DFT results

formula & symmetry & functional & result \\
\hline
orthorhombic Cs2HfO3 & Cmc2_1 & DFT-r2SCAN & conventional cell volume 619.7 Å³; number of atoms in the cell 24 \\
La2Co2Zn2C & C2/m & DFT-r2SCAN & conventional cell volume (14 atoms) 260.0 Å³ \\
monoclinic Ag40BiSb7S32 & Cm & r2SCANh & conventional cell volume (160 atoms) 3411 Å³; volume per atom 21.32 Å³ \\
orthorhombic CuGaF5 & Immm & DFT-r2SCAN & conventional cell volume (Z = 2) 171.6 Å³ \\
cubic Nb3Co & Pm-3n & DFT-PBEsol & conventional cell volume (Z = 2) 126.3 Å³ \\
trigonal MoSi2C3 & P3m1 & DFT-PBEsol & conventional cell volume 66.52 Å³; number of atoms in the cell 6 \\
CaFe4Al8 & I4/mmm & DFT-r2SCAN & conventional cell volume (Z = 2) 385.8 Å³ \\
monoclinic RuAg2O2F4 & C2/m & DFT-r2SCAN & conventional cell volume (18 atoms) 262.2 Å³ \\
Sr4In2N & I41/amd & DFT-r2SCAN & conventional cell volume (Z = 4) 844.0 Å³ \\
orthorhombic Ca(N3)2 (calcium azide) & Fddd & DFT-r2SCAN & conventional cell volume (Z = 8) 736.4 Å³; volume per atom 13.15 Å³ \\
orthorhombic AgNiFeTiO5 & Pmn2_1 & r2SCAN+U & conventional cell volume (Z = 2) 213.7 Å³; volume per atom 11.87 Å³ \\
tetragonal Tl2CdZnF6 & P4/mmm & DFT (LDA) & conventional cell volume 146.2 Å³; number of formula units Z 1 \\
tetragonal LiF (lithium fluoride) & I4/mmm & r2SCAN+D3(BJ) & conventional cell volume (8 atoms) 76.47 Å³; volume per atom 9.558 Å³ \\
Ag2ZnSn & I-4m2 & DFT-PBEsol & conventional cell volume (8 atoms) 143.6 Å³ \\
Sn6Se5S & P-62m & DFT-r2SCAN & conventional cell volume (Z = 1) 327.1 Å³ \\
AlIn3P2As2 & Pm & DFT-PBE & conventional cell volume 212.7 Å³; number of formula units Z 1 \\
cubic CuRu & Pm-3m & DFT-PBE & conventional cell volume 25.90 Å³; number of atoms in the cell 2 \\
orthorhombic NbCuAl & Imma & DFT-HSE06 & conventional cell volume 174.7 Å³; number of atoms in the cell 12; volume per atom 14.56 Å³ \\
tetragonal AlRuNi2C & P4/mmm & DFT-HSE06 & conventional cell volume (Z = 1) 55.38 Å³ \\
orthorhombic ordered Hf0.5Ti0.5Pd2 & Cmmm & DFT (LDA) & conventional cell volume (12 atoms) 183.7 Å³ \\
orthorhombic Na2MoO4 (sodium molybdate) & Pnma & DFT-PBEsol & conventional cell volume 432.3 Å³; number of atoms in the cell 28 \\
rhombohedral Mg2HgZn2Te5 & R3m & DFT (LDA) & conventional cell volume (hexagonal axes) 936.8 Å³; number of formula units Z 3 \\
monoclinic C4H10SeSn & P2_1/c & r2SCAN+rVV10 & conventional cell volume 677.8 Å³; number of atoms in the cell 64 \\
tetragonal CrRe2O9 & P4/mmm & DFT-PBE & conventional cell volume 155.0 Å³; number of formula units Z 1; volume per atom 12.91 Å³ \\